La4Ir4NiPd (space group C2/m, #12) / optB88-vdW (remark: doubtful: it includes the strain energy of another functional's geometry) / mixing enthalpy with respect to Immm La2Ir2Ni and Immm La2Ir2Pd: -0.007 meV per atom